DFT results

Q: What does DFT-LDA give for Al4NP2As in Pm?
A: The volume of the conventional unit cell (8 atoms) is 140.0 Å³.

Q: What does SevenNet-l3i5 (machine-learned potential) give for W$_{2}$Al in P6$_{3}$/mmc, #194?
A: The volume of the conventional unit cell (6 atoms) is 92.10 Å³.

Q: What does r2SCAN+rVV10 give for Ag$_{2}$GaBS$_{4}$ in I$\bar{4}$, #82?
A: The volume of the conventional unit cell (16 atoms) is 296.5 Å³.

Task: estimate the r²SCAN result for Ti2PtAl3 in Cmmm.
Answer: volume of the conventional unit cell (12 atoms) 184.6 Å³ and volume per atom 15.38 Å³

Task: estimate the GGA-PBEsol result for zinc-blende SiGe.
Answer: volume of the conventional unit cell 171.6 Å³ and number of formula units Z 4

Q: What does GGA-PBEsol give for trihafnium tetranitride (Hf$_{3}$N$_{4}$) in R$\bar{3}$m, #166?
A: The volume of the conventional unit cell (hexagonal axes) is 246.3 Å³ and the number of formula units Z is 3.

Q: What does r²SCAN give for WCo3AlCu in I4/mmm (remark: doubtful)?
A: The volume of the conventional unit cell (Z = 4) is 286.2 Å³.

Q: What does GGA-PBEsol give for Ag$_{6}$InAl in R$\bar{3}$, #148?
A: The volume of the conventional unit cell (hexagonal axes) is 422.6 Å³, the number of formula units Z is 3 and the volume per atom is 17.61 Å³.

Task: estimate the TPSS result for Mg$_{2}$HgS$_{2}$Se in P3m1, #156.
Answer: volume of the conventional unit cell 152.5 Å³, number of atoms in the cell 6 and volume per atom 25.42 Å³

Q: What does r²SCAN give for FePt$_{5}$Cu$_{4}$ in P4/mmm, #123?
A: The volume of the conventional unit cell is 135.6 Å³ and the number of atoms in the cell is 10.

Task: estimate the MACE-MPA-0 (machine-learned potential) result for In$_{2}$BP$_{3}$ in P3m1, #156.
Answer: volume of the conventional unit cell (Z = 1) 129.6 Å³ and volume per atom 21.61 Å³

Task: estimate the DFT-LDA result for LuVSe$_{4}$ in I4$_{1}$/a, #88.
Answer: volume of the conventional unit cell 545.6 Å³ and number of formula units Z 4